DFT results

At the r2SCAN+rVV10 shifted to the HSE06 gap level, monoclinic GeSb (C2/m) shows a refractive index at long wavelengths of 4.57, an electronic permittivity of 20.9, a refractive index at 589 nm of 4.94, a birefringence at long wavelengths of 0.121, a birefringence at 589 nm of 0.174 and an onset of direct absorption at 1 per μm of 0.64 eV.
According to DFT-r2SCAN, rhombohedral Pd2Ni7Ca3 (R-3m) has a field gradient Vzz (Pd) of -4.29 ×10²¹ V/m², a field gradient's asymmetry (Pd) of 0.00, a quadrupole coupling size (Pd) of 68.5 MHz and a highest NQR line (Pd) of 20.5 MHz.